Y2NiSi3 in Fmmm | r2SCAN meta-GGA | mean formation energy of a set of vacancies 2.32 eV
Zr2Fe3Ni in Pmma | r2SCAN meta-GGA | mean formation energy of a set of vacancies 2.11 eV
CrSi2-type niobium digermanide | r2SCAN meta-GGA | mean formation energy of a set of vacancies 1.48 eV
Sr2Au3Bi in Imm2 | r2SCAN meta-GGA | mean formation energy of a set of vacancies 0.93 eV